Simulation summary

Sn$_3$Si (space group P$\bar{4}$m2)
functional: GFN1-xTB (tight binding)
cell volume: 122.6 Å³
number of formula units Z: 1

Mo2TiZr2N5 (space group R3m)
functional: r²SCAN
cell volume (hexagonal axes): 322.6 Å³
number of atoms in the cell: 30

LiMgGa$_2$Ge$_2$ (space group P3m1)
functional: GGA-PBEsol
unit cell volume: 109.1 Å³
number of formula units Z: 1

orthorhombic silicon disulfide (space group Ibam)
functional: HSE06+D3
volume of the unit cell (12 atoms): 278.5 Å³

CdZnS$_2$ (space group R3m)
functional: HSE06+D3
unit cell volume (hexagonal axes, 12 atoms): 261.4 Å³

RhZnGa$_2$ (space group Cmcm)
functional: r²SCAN
unit cell volume: 239.7 Å³
number of formula units Z: 4

Er3Al5O12 (space group Ia-3d)
functional: r2SCAN+rVV10
volume of the unit cell: 1686 Å³
number of formula units Z: 8

BaO (space group P-6m2)
functional: r2SCAN+rVV10
volume of the conventional unit cell (2 atoms): 40.38 Å³
volume per atom: 20.19 Å³

Nb$_8$CuAg$_3$ (space group I4mm)
functional: GGA-PBEsol
unit cell volume: 406.2 Å³
number of atoms in the cell: 24
volume per atom: 16.93 Å³

CdZnTe2 (space group R3m)
functional: PET-OMat-S (machine-learned potential)
unit-cell volume (hexagonal axes): 394.7 Å³
number of atoms in the cell: 12

double perovskite strontium magnesium tungstate (space group I4/m)
functional: r²SCAN
conventional cell volume (Z = 2): 247.4 Å³
volume per atom: 12.37 Å³

fcc hafnium
functional: GGA-PBEsol
conventional cell volume: 85.95 Å³
number of atoms in the cell: 4

Mn$_4$GeAs$_3$ (space group Pmm2)
functional: r²SCAN
unit cell volume: 136.6 Å³
number of atoms in the cell: 8
volume per atom: 17.07 Å³

LuNiC$_2$ (space group P4/nmm)
functional: PET-OMat-S (machine-learned potential)
unit-cell volume: 88.13 Å³
number of atoms in the cell: 8
volume per atom: 11.02 Å³

MgInI$_2$Cl (space group P4/mmm)
functional: GGA-PBEsol
conventional cell volume (5 atoms): 158.6 Å³

TlAgIrBr$_6$ (space group P312)
functional: r2SCAN+rVV10
unit cell volume (9 atoms): 271.5 Å³

PtBe$_2$ (space group I4/mmm)
functional: r²SCAN
cell volume (Z = 2): 68.64 Å³

CuInZr2S6 (space group P21/m)
functional: r2SCAN+rVV10
volume of the conventional unit cell: 430.4 Å³
number of atoms in the cell: 20

Ga4AlN5 (space group Imm2)
functional: PET-OMat-S (machine-learned potential)
unit cell volume: 230.5 Å³
number of atoms in the cell: 20

Cu$_3$Ga (space group Pm$\bar{3}$m)
functional: r²SCAN
unit-cell volume (Z = 1): 48.58 Å³

HfZr3Ir4Ni4 (space group Cm)
functional: PET-OMat-S (machine-learned potential)
cell volume V: 384.3 Å³
number of formula units Z: 2
volume per atom: 16.01 Å³

IrCo2Ag (space group P4/mmm)
functional: vdW-DF-cx
unit cell volume: 52.40 Å³
number of atoms in the cell: 4

Mg$_3$CdTeS$_3$ (space group R3m)
functional: GGA-PBEsol
cell volume V (hexagonal axes): 609.4 Å³
number of atoms in the cell: 24

Si2TeS (space group Pmc21)
functional: r²SCAN
cell volume V (8 atoms): 181.0 Å³